1. Li3AuF4 in I4/mmm: DFT-PBE cell volume (Z = 2) 188.2 Å³, volume per atom 11.76 Å³
2. EuSiO2(OH)2 in C2: DFT-r2SCAN cell volume 181.9 Å³, number of atoms in the cell 16
3. WAu3 in Pmmn: EAM (force field) cell volume (Z = 2) 140.1 Å³
4. SrCu2Al in R-3m: MS0 cell volume (hexagonal axes, Z = 3) 253.9 Å³, volume per atom 21.16 Å³
5. CoNi2Zn in I4/mmm: DFT-r2SCAN cell volume 89.68 Å³, number of formula units Z 2
6. AgGaSe2 in P-4m2: vdW-DF-cx cell volume 100.4 Å³, number of formula units Z 1, volume per atom 25.09 Å³
7. Ir2InSi2 in I4/mmm: DFT-r2SCAN cell volume 159.8 Å³, number of atoms in the cell 10
8. Mg2AuGa3 in R-3m: DFT-r2SCAN cell volume (hexagonal axes) 325.8 Å³, number of atoms in the cell 18
9. B5N2Sb3 in Imm2: PET-MAD-S 1.6 (machine-learned potential) cell volume 252.5 Å³, number of atoms in the cell 20
10. Y3Ge5 in P-62c: DFT-r2SCAN cell volume 343.8 Å³, number of formula units Z 2
11. W2Pt4Ni3 in C2/m: PET-OMat-S (machine-learned potential) cell volume 252.0 Å³, number of atoms in the cell 18, volume per atom 14.00 Å³
12. Ba2CuO2(BO3) in P63/m: DFT-r2SCAN cell volume (Z = 2) 287.3 Å³, volume per atom 15.96 Å³